formula, space group, method, result
Al2SbAs, P-4m2, DFT (PBE), volume of the conventional unit cell (4 atoms) 106.9 Å³
La5Mg2Be4Si6 (lanthanum magnesium beryllium silicide), Pmmm, DFT (r2SCAN), volume of the conventional unit cell (17 atoms) 353.6 Å³
MgHg3Se3Te, P3m1, LAK, volume of the conventional unit cell 254.5 Å³; number of formula units Z 1
HgMgC2O6, R-3, MACE-MPA-0 (machine-learned potential), volume of the conventional unit cell (hexagonal axes) 331.4 Å³; number of formula units Z 3
AgI (silver iodide), Pm-3m, DFT (PBE), volume of the conventional unit cell 57.18 Å³; number of formula units Z 1
ilmenite-type MnGeO3, R-3, hybrid DFT (HSE06), "volume of the conventional unit cell (hexagonal axes, 30 atoms) 312.3 Å³; volume per atom 10.41 Å³"
Ac2FeNpO8 (actinium iron neptunium oxide), P-1, r²SCAN+U, volume of the conventional unit cell 182.2 Å³; number of formula units Z 1
Fe2O3 (iron oxide), C2/m, hybrid DFT (HSE06), volume of the conventional unit cell (Z = 6) 413.7 Å³; volume per atom 13.79 Å³
ZrTi3N4 (zirconium titanium nitride), P4/mmm, MACE-MPA-0 (machine-learned potential), volume of the conventional unit cell (8 atoms) 83.25 Å³
SrCa2Ga2As4, C2/m, HISS, volume of the conventional unit cell 479.5 Å³; number of atoms in the cell 18
Sb4As2Se3, P-3m1, r²SCAN+rVV10, volume of the conventional unit cell 243.3 Å³; number of atoms in the cell 9; volume per atom 27.03 Å³
FeF4 (iron fluoride), I4/m, r²SCAN+U+rVV10, volume of the conventional unit cell (40 atoms) 477.6 Å³; volume per atom 11.94 Å³
Au-Ni-Sn compound Au2NiSn, R3m, DFT (PBEsol), volume of the conventional unit cell (hexagonal axes) 215.4 Å³; number of atoms in the cell 12
LiMo2O4 (lithium molybdenum oxide), Fd-3m, MACE-MPA-0 (machine-learned potential), volume of the conventional unit cell (Z = 8) 733.5 Å³
NaPb3PmO5 (sodium lead promethium oxide), P21/m, DFT (r2SCAN), volume of the conventional unit cell 1574 Å³; number of formula units Z 8; volume per atom 19.68 Å³
orthorhombic tridymite (SiO2), C2221, PBE+D3(BJ), volume of the conventional unit cell 344.1 Å³; number of atoms in the cell 24
PbBi2ZnTe5 (lead bismuth zinc telluride), R3m, r²SCAN+rVV10, volume of the conventional unit cell (hexagonal axes) 902.1 Å³; number of formula units Z 3
Ce2YMn4Sn4, Immm, DFT (PBEsol), volume of the conventional unit cell 458.9 Å³; number of formula units Z 2
AuRhS2O8, C2/m, DFT (r2SCAN), volume of the conventional unit cell (Z = 2) 334.1 Å³; volume per atom 13.92 Å³
Mn2As (manganese arsenide), P-62m, DFT (PBE), volume of the conventional unit cell 121.4 Å³; number of atoms in the cell 9
Na2TlInTe4 (sodium thallium indium telluride), I-42m, r²SCAN+rVV10, volume of the conventional unit cell 496.5 Å³; number of formula units Z 2; volume per atom 31.03 Å³
SrAgCuGe2 (strontium silver copper germanide), F222, DFT (r2SCAN), volume of the conventional unit cell 400.3 Å³; number of formula units Z 4
SnBa2CsS4Cl, P21/c, DFT (r2SCAN), volume of the conventional unit cell (36 atoms) 1142 Å³
Ba3Sb2, P-3m1, DFT (LDA), volume of the conventional unit cell 207.0 Å³; number of formula units Z 1
SrRh2As2 (strontium rhodium arsenide), P21/c, DFT (r2SCAN), volume of the conventional unit cell 404.2 Å³; number of formula units Z 4
Fe-Co-Ni compound Fe2Co3Ni, Cm, EAM (force field), volume of the conventional unit cell (Z = 2) 135.6 Å³; volume per atom 11.30 Å³
B1 NbC, -, RPBE, volume of the conventional unit cell (8 atoms) 91.20 Å³
ReCu3Al2, P4/nmm, r²SCAN+rVV10, volume of the conventional unit cell (12 atoms) 151.7 Å³; volume per atom 12.64 Å³
Cd4MgS2Se3, Imm2, DFT (PBEsol), volume of the conventional unit cell 525.3 Å³; number of formula units Z 2; volume per atom 26.26 Å³
LaIn2I5, P21/m, r²SCAN+rVV10, volume of the conventional unit cell (16 atoms) 628.2 Å³; volume per atom 39.26 Å³
CaCdSi (calcium cadmium silicide), Cmcm, r²SCAN+rVV10, volume of the conventional unit cell 277.4 Å³; number of formula units Z 4; volume per atom 23.12 Å³
CsVCl6, F-43m, hybrid DFT (HSE06), volume of the conventional unit cell 1134 Å³; number of atoms in the cell 32